Computed values

Crystal & Space group & System & Theory & Remark & Result & measured \\
\hline
trigonal Co$_{3}$PdNi$_{2}$ & P3m1, #156 & - & N12 & - & magnetic moment 1.05 μB per atom & - \\
Ni$_{3}$In$_{2}$Se$_{2}$ shandite & - & - & DFT-r2SCAN & - & density 7.80 g/cm³; energy above competing phases 27 meV/atom; cohesive energy 3.76 eV/atom; states at Fermi level 0.53 per eV per atom & - \\
monoclinic Sc$_{2}$Zr$_{2}$Se$_{3}$S$_{3}$ & Pm, #6 & - & DFT-r2SCAN & - & lattice constant a 6.442 Å; lattice constant b 6.351 Å; lattice constant c 6.494 Å; density 4.340 g/cm³; mean distance to the nearest neighbour 2.628 Å; β of the conventional cell 119.3 ° & - \\
monoclinic Hf$_{15}$MoO$_{32}$ & Cm, #8 & - & DFT-r2SCAN & - & shear modulus 102 GPa; Young's modulus 268 GPa & - \\
monoclinic Ba$_{2}$Ag$_{2}$S$_{2}$Se & C2/m, #12 & biaxially strained by -1.5% in the (001) plane & DFT-PBEsol & - & energy relative to the unstrained cell 3.882 meV/atom; mean in-plane stress, positive in tension -1.543 GPa & - \\
Mg3In2Sn6 & P-1 & - & DFT-r2SCAN & metallic, and in good metals electrons carry most of the heat & bulk over shear modulus 6.40; longitudinal sound speed 2.89 km/s; transverse sound speed 1.04 km/s; mean sound speed 1.18 km/s; Debye temperature 119 K; minimum lattice thermal conductivity 0.32 W/(m K) & - \\
Cd5TeS4 & I-4m2 & neutral Te vacancy, Te-rich & r²SCAN+rVV10 & - & formation energy 2.31 eV & - \\
monoclinic CuAuS$_{3}$ & C2/c, #15 & - & DFT-r2SCAN & - & density 5.47 g/cm³; energy above competing phases 174 meV/atom; cohesive energy 3.23 eV/atom; states at Fermi level 0.11 per eV per atom & - \\
V48Ga15BC16 & Pmm2 & (011) surface & DFT-r2SCAN & - & surface energy 2.53 J/m² & - \\
tetragonal strontium dicarbide & I4/mmm, #139 & - & MACE-MPA-0 (a learned potential that was trained on PBE), at its own relaxed structure and not DFT's & - & formation energy 0.03 eV per atom & formation enthalpy -84.5 kJ/mol (tetragonal, 298 K) \\
hexagonal Zr$_{2}$GaC & P6$_{3}$/mmc, #194 & - & DFT-r2SCAN & - & electrons per atom (filled shells, Zr 4d) 2.9; band centre from the Fermi level (filled shells, Zr 4d) -2.35 eV; electrons per atom (filled shells, Ga 4s) 1.3; band centre from the Fermi level (filled shells, Ga 4s) -5.62 eV; electrons per atom (filled shells, Ga 4p) 2.2; band centre from the Fermi level (filled shells, Ga 4p) -1.74 eV & - \\
orthorhombic Ta$_{3}$O$_{2}$ & Aem2, #39 & - & DFT-r2SCAN & - & nearest neighbours (Ta–O) 2.12 Å; nearest neighbours (Ta–Ta) 2.68 Å & - \\
Ba3MgIrO6 & R-3c & - & DFT-r2SCAN & - & computed band gap 0.20 eV & - \\
orthorhombic La$_{2}$NiGa$_{3}$ & Fmmm, #69 & - & DFT-r2SCAN & - & absorption of a small sphere in water (400 to 700 nm) 22 μm²/μm³; absorption of a small sphere in water (700 to 1350 nm) 7.7 μm²/μm³ & - \\
orthorhombic Ti$_{2}$RhCu$_{3}$ & Fddd, #70 & - & DFT-r2SCAN & - & magnetic moment 0.14 μB per atom & - \\
CaLaPS & R3m & at 600 K & r²SCAN+rVV10 & - & frequency below which heat is carried (50%) 68 cm-1; frequency below which heat is carried (90%) 157 cm-1 & - \\
monoclinic Ba$_{2}$LaBiO$_{6}$ & C2/m, #12 & Mn incorporated on the Bi sublattice (MnBi) & r²SCAN with HSE06 band edges & further charges may be stable & zero phonon line (electron capture at charge 0) 2.26 eV; relaxation energy (electron capture at charge 0) 0.62 eV; mean phonon energy (electron capture at charge 0) 57 meV; lower bound on the Huang Rhys factor (electron capture at charge 0) 10.9; emission peak if radiative (electron capture at charge 0) 1.64 eV & - \\
tetragonal CaAu$_{4}$Al$_{4}$ & P4$_{2}$/nmc, #137 & - & DFT-r2SCAN & - & resistivity times mean free path along worst axis 31.3 ×10⁻¹⁶ Ω m² & - \\
rhombohedral Sr$_{3}$Au$_{2}$ & R-3, #148 & - & DFT-r2SCAN & - & interband ε2 (3 eV) 1.6; interband ε2 (5 eV) 4.3 & - \\
orthorhombic ScNiAl & Pnma, #62 & - & DFT-r2SCAN & - & states at the Fermi level 0.45 per eV per atom & - \\
trigonal Y$_{3}$Sc$_{2}$InN$_{6}$ & P3m1, #156 & - & DFT-r2SCAN & - & lowest optical phonon at the zone centre (negative if imaginary) 76.78 cm⁻¹ & - \\
monoclinic CsNa$_{2}$AsO$_{4}$ & P2$_{1}$/m, #11 & - & r²SCAN+rVV10 & - & density 3.94 g/cm³; energy above competing phases 77 meV/atom; cohesive energy 4.03 eV/atom & - \\
orthorhombic SrGa$_{4}$O$_{7}$ & Pmn2$_{1}$, #31 & electron carriers & r²SCAN + spin-orbit coupling & - & highest power factor over relaxation time (300 K) 2.5 ×10¹⁰ W/(m K² s); highest power factor over relaxation time (600 K) 6.9 ×10¹⁰ W/(m K² s); highest power factor over relaxation time (900 K) 13 ×10¹⁰ W/(m K² s) & - \\
cubic CrIr$_{3}$ & Pm-3m, #221 & ε = +3% along [111], all other strain components zero & DFT-PBEsol & without LO-TO splitting & highest zone-center phonon 191 cm⁻¹ & - \\